trigonal LiRbGeF6 (P312, no. 149), +3.6% shear strain between [0001] and [1-100]; r2SCAN+D3(BJ); calculated energy band gap 7.28 eV
monoclinic Cr2W3V4 (C2/m, no. 12); r2SCAN; K_0 252 GPa
orthorhombic AuLa2Ge (Amm2, no. 38); HISS; calculated energy band gap 0.00 eV
monoclinic PuTh2Ca3As6 (C2/m, no. 12); r2SCAN+rVV10; effective mass of electrons along the crystallographic b axis 5.8 m0; electron effective mass in a direction tilted 15 degrees from the perpendicular to the ab plane 7.0 m0; effective mass m_n* for electrons 15° away from the a axis 15 m0
tetragonal AlV6Ge (1 1 2) surface (P4/mmm, no. 123); r2SCAN; surface energy σ 2.22 J/m²
CsAg3Se2 (C2/m), (001) surface, ending in Cs over Se; r2SCAN+rVV10; displacement of surface cesium atoms away from the middle of the slab -0.30 Å
orthorhombic Al5Ag5Mg2 (Pmmm, no. 47); r2SCAN; unscreened Drude plasma frequency ħω_p 5.28 eV; lowest bare plasma energy over all polarisations 4.87 eV; first (lowest) plasmon energy 11.91 eV; plasmonic figure of merit −ε′/ε″ at 633 nm 0.47; solar absorptance of an opaque sample 30 %; light transmittance τ_v of a 10 nm layer 17 %
cubic PbSe(100) deposited on cubic AgSbF6(100); r2SCAN+rVV10 with HSE06 band edges; VBO (PbSe relative to AgSbF6) 3.11 eV
tetragonal AgScOSe (P4/nmm, no. 129); HLE17 (remark: doubtful); conduction-band effective mass 2.86 m0
monoclinic ZnNa2B6O11 (2 0 -1) surface (C2/c, no. 15), top layer half a layer of B, then O, from the bulk band edges; r2SCAN; VBM depth below vacuum 6.84 eV
RbKPbF6 (P-31c); r2SCAN; ΔE_hull 28 meV/atom; cohesive energy 3.68 eV atom⁻¹; calculated density 3.90 g/cm^3; DFT+SOC formation energy -2.568 eV atom⁻¹
TiTe (P-6m2); r2SCAN+D3(BJ)-ATM; heat of formation -0.75 eV atom⁻¹